Crystal & Symmetry & Theory & Result \\
\hline
LaGaO$_3$ & P4/mbm & r²SCAN shifted to the HSE06 gap & refractive index at long wavelengths 2.08; electronic permittivity 4.34; refractive index at 589 nm 2.12; birefringence at long wavelengths 0.036; birefringence at 589 nm 0.038; Abbe number 39 \\
BaSrOTe & P4/nmm & r²SCAN + spin-orbit coupling & valence spin splitting 0.00 meV; valence spin splitting coefficient α 0.00 eV Å; conduction spin splitting 0.00 meV; conduction spin splitting coefficient α 0.00 eV Å \\